DFT results

At the DFT (PBEsol) level, F6 Mo1 Pb1 (R3̄, no. 148) (remark: doubtful: two programs disagree under PBEsol) shows a conventional cell volume (hexagonal axes, Z = 3) of 422.3 Å³.